Simulation summary

R-3m SrSn2As2(0001) on I4/mmm Ba2ZrO4(001) by r2SCAN+rVV10 (remark: this method failed a lab check: work of separation) => ideal work of separation 0.305 J m-2
S in place of Ge or Si at the interface of NiSi0.5Ge0.5(10-1) on Si0.5Ge0.5(111), 1.88×10¹⁴ per cm² by DFT-HSE06 (remark: another sort of site lies lower; an idealized interface; the same calculation in r2SCAN failed its lab check) => n-type SBH 0.37 eV, valence-band Schottky barrier 0.55 eV
triclinic WSb$_{2}$O$_{6}$ [No. 2], Cl atom occupying an O lattice site, 2i site, fractional coordinates 0.31, 0.12, 0.44, growth regime where this defect forms most readily by r2SCAN with HSE06 band edges (remark: further charges may be stable) => formation energy at the VBM for charge state +1 -0.78 eV, formation energy at the VBM for charge state 0 1.65 eV
rhombohedral Ga$_{2}$Sc$_{3}$N$_{5}$ [No. 166], lattice fixed to that of Sc$_{3}$In$_{2}$N$_{5}$ by DFT-r2SCAN => calculated bandgap 1.39 eV
scheelite hafnium germanate, +1.2% uniaxial deformation along [100] by DFT-r2SCAN => lowest q = 0 optical phonon frequency ν$_{opt}$ (minus sign if imaginary) 141.5 cm-1, mean high-frequency relative permittivity 4.350, directionally averaged long-wavelength refractive index 2.086
monoclinic NaSiS$_{2}$ [No. 10] by r2SCAN+rVV10 => rigidity modulus 20 GPa, Young's modulus (Y) 50 GPa
monoclinic Ni$_{2}$CoNaO$_{6}$ [No. 12] by SevenNet-l3i5 (machine-learned potential) => compression modulus 46 GPa
Sr2ZnSbP [P21/m], Li on Sr's site, site 2e at 0.19 0.25 0.4, in the growth that favours it most by r2SCAN+rVV10 with HSE06 band edges => formation energy ΔE$_{f}$ with the Fermi level at the center of the bandgap 1.11 eV
monoclinic GaInAg$_{2}$Se$_{2}$Te$_{2}$ [No. 5] by DFT-HSE06 => calculated lowest direct bandgap 1.138 eV
monoclinic Zn$_{3}$V$_{4}$Ta$_{2}$N$_{3}$ [No. 15] by DFT-r2SCAN => electronic density of states N(E$_{F}$) with SO coupling 0.46 per eV per atom, SOC-corrected cohesive energy 5.13 eV per atom
orthorhombic BeSeO$_{3}$·H$_{2}$O [No. 19], C atom occupying an O lattice site, on the 4a site, fractional coordinates 0.21, 0.83, 0.88 by DD-RSH-CAM => (2+/4+) transition level above the valence band 2.09 eV, (2+/4+) transition level below the conduction band 6.81 eV, (+/2+) double donor level above the valence band 3.06 eV, (+/2+) double donor level below the conduction band 5.84 eV, (2−/−) double acceptor level above the valence band 5.14 eV, (2−/−) double acceptor level below the conduction band 3.75 eV
Ca-ended CaSnO$_{3}$ (010)/Ag (111) interface by r2SCAN+rVV10 (remark: this method failed a lab check: a work of adhesion's change between two substrates) => ideal work of separation 0.750 J m-2, min(W$_{sep}$, 2γ_metal) 0.751 J m-2, equilibrium wetting angle θ$_{eq}$ 113 °